Computed values

Q: What does r²SCAN+rVV10 give for K4BiH (No. 63)?
A: The formation energy relative to the convex hull is 17 meV/atom, the E_coh per atom is 1.85 eV/atom, the mass density is 2.94 g/cm^3 and the formation energy with SOC is -0.415 eV/atom.

Task: estimate the r²SCAN+rVV10 result for CsAs4O6I (No. 191).
Answer: formation energy relative to the convex hull 0.0 meV/atom, E_coh per atom 4.05 eV/atom, mass density 4.65 g/cm^3 and formation energy with SOC -1.420 eV/atom

Q: What does DFT-r2SCAN give for Li5PuSe4 (No. 71)?
A: The formation energy relative to the convex hull is 39 meV/atom, the E_coh per atom is 3.65 eV/atom, the mass density is 4.53 g/cm^3 and the formation energy with SOC is -1.511 eV/atom.

Task: estimate the r²SCAN+rVV10 result for CsK2Hg2Br7 (No. 139).
Answer: formation energy relative to the convex hull 43 meV/atom, E_coh per atom 2.46 eV/atom, mass density 4.67 g/cm^3 and formation energy with SOC -1.252 eV/atom

Q: What does DFT-r2SCAN give for KCdAsO4 (No. 148)?
A: The formation energy relative to the convex hull is 0.0 meV/atom, the E_coh per atom is 3.94 eV/atom and the mass density is 4.04 g/cm^3.

Q: What does r²SCAN+rVV10 give for TlAsO3 (P-31c)?
A: The formation energy relative to the convex hull is 0.0 meV/atom, the E_coh per atom is 4.08 eV/atom, the mass density is 6.99 g/cm^3 and the formation energy with SOC is -1.258 eV/atom.

Task: estimate the DFT-r2SCAN result for Na2MgCdCl6 (No. 146).
Answer: formation energy relative to the convex hull 25 meV/atom, E_coh per atom 3.15 eV/atom and mass density 2.81 g/cm^3

Q: What does r²SCAN+rVV10 give for Cs3Na2PuBr9 (No. 164)?
A: The formation energy relative to the convex hull is 46 meV/atom, the E_coh per atom is 3.29 eV/atom, the mass density is 4.34 g/cm^3 and the formation energy with SOC is -1.859 eV/atom.

Task: estimate the DFT-r2SCAN result for RaAg2GeS4 (No. 121).
Answer: formation energy relative to the convex hull 0.0 meV/atom, E_coh per atom 3.77 eV/atom, mass density 5.45 g/cm^3 and formation energy with SOC -0.903 eV/atom

Task: estimate the DFT-r2SCAN result for Ba2CaB2S6 (No. 12).
Answer: formation energy relative to the convex hull 31 meV/atom, E_coh per atom 4.92 eV/atom and mass density 3.30 g/cm^3

Q: What does r²SCAN+rVV10 give for C9H3Co2FO6 (C2/c)?
A: The formation energy relative to the convex hull is 171 meV/atom, the E_coh per atom is 5.70 eV/atom and the mass density is 2.54 g/cm^3.

Q: What does r²SCAN+rVV10 give for C15H17IO3 (P-1)?
A: The formation energy relative to the convex hull is 227 meV/atom, the E_coh per atom is 4.74 eV/atom, the mass density is 1.85 g/cm^3 and the formation energy with SOC is -0.144 eV/atom.

Task: estimate the r²SCAN+rVV10 result for CsTlSiSe2S (No. 12).
Answer: formation energy relative to the convex hull 0.0 meV/atom, E_coh per atom 3.68 eV/atom, mass density 4.84 g/cm^3 and formation energy with SOC -0.919 eV/atom

Q: What does r²SCAN+rVV10 give for C10H11ClCuN4O (No. 2)?
A: The formation energy relative to the convex hull is 287 meV/atom, the E_coh per atom is 4.73 eV/atom and the mass density is 1.81 g/cm^3.

Task: estimate the DFT-r2SCAN result for RbBaCoH6 (No. 216).
Answer: formation energy relative to the convex hull 0.0 meV/atom, E_coh per atom 2.84 eV/atom and mass density 3.79 g/cm^3

Q: What does r²SCAN+rVV10 give for C12H11NO3 (No. 2)?
A: The formation energy relative to the convex hull is 204 meV/atom, the E_coh per atom is 5.10 eV/atom and the mass density is 1.50 g/cm^3.

Q: What does r²SCAN+U give for Co2(SeO3)F2 (No. 62)?
A: The formation energy relative to the convex hull is 0.0 meV/atom and the mass density is 4.82 g/cm^3.

Task: estimate the r²SCAN+rVV10 result for PbTe2 (Pnnm).
Answer: formation energy relative to the convex hull 108 meV/atom, E_coh per atom 2.92 eV/atom, mass density 6.68 g/cm^3 and formation energy with SOC -0.167 eV/atom

Task: estimate the r²SCAN+rVV10 result for CsBiS2 (No. 166).
Answer: formation energy relative to the convex hull 0.0 meV/atom, E_coh per atom 3.30 eV/atom, mass density 5.60 g/cm^3 and formation energy with SOC -0.847 eV/atom

Task: estimate the DFT-r2SCAN result for Pb2UTeO8 (No. 14).
Answer: formation energy relative to the convex hull 0.0 meV/atom, E_coh per atom 4.98 eV/atom, mass density 8.41 g/cm^3 and formation energy with SOC -1.923 eV/atom

Task: estimate the r²SCAN+rVV10 result for Tm2MgSe4 spinel (remark: 4f levels left out).
Answer: formation energy relative to the convex hull 1 meV/atom and mass density 6.00 g/cm^3

Task: estimate the r²SCAN+rVV10 result for Ba2Se3S (No. 1).
Answer: formation energy relative to the convex hull 24 meV/atom, E_coh per atom 4.24 eV/atom and mass density 4.69 g/cm^3

Q: What does DFT-r2SCAN give for Li14Cd2O9 (No. 147)?
A: The formation energy relative to the convex hull is 88 meV/atom, the E_coh per atom is 3.77 eV/atom and the mass density is 3.14 g/cm^3.

Task: estimate the DFT-r2SCAN result for Ca4GaNbO8 (No. 14).
Answer: formation energy relative to the convex hull 17 meV/atom, E_coh per atom 5.91 eV/atom and mass density 4.00 g/cm^3